DFT results

Q: What does r²SCAN give for ZnSnP4O12 (C2/c)?
A: The elastic constant (C46) is -12.1 GPa.